Simulation summary

Formula	Space group	Functional	Result
Y2SbP	P4/mmm, No. 123	DFT-LDA	volume of the conventional unit cell 99.00 Å³; number of formula units Z 1; volume per atom 24.75 Å³
Sc9Bi3CN2	P-3m1	GGA-PBEsol	volume of the unit cell (Z = 1) 268.2 Å³
PdCuSn6	P-1, No. 2	GGA-PBEsol	cell volume 186.7 Å³; number of atoms in the cell 8
PbCd3Se2S2	Cm, No. 8	N12	unit cell volume 444.8 Å³; number of formula units Z 2
In3AlPAs3	P3m1	PET-MAD-S 1.6 (machine-learned potential)	volume of the conventional unit cell 210.4 Å³; number of atoms in the cell 8
WMo2	Fmmm, No. 69	GGA-PBEsol	unit-cell volume (12 atoms) 185.2 Å³
CrSe2	Pa-3	r2SCAN meta-GGA	conventional cell volume (Z = 4) 229.4 Å³
CdZn4SSe4	R3m, No. 160	MACE-MPA-0 (machine-learned potential)	conventional cell volume (hexagonal axes, 30 atoms) 725.7 Å³; volume per atom 24.19 Å³
RhPt2Sn4	C2/m	r2SCAN meta-GGA	volume of the conventional unit cell 294.8 Å³; number of atoms in the cell 14; volume per atom 21.06 Å³
Nb2Sn	I4/mmm, No. 139	r2SCAN+SOC	volume of the unit cell (Z = 2) 114.8 Å³
TiWCo4	P-6m2, No. 187	EAM (force field)	cell volume V 155.2 Å³; number of atoms in the cell 12
magnesium ditantalate	P4_2/mnm, No. 136	MACE-MPA-0+D3(BJ) (machine-learned potential)	unit cell volume 208.2 Å³; number of formula units Z 2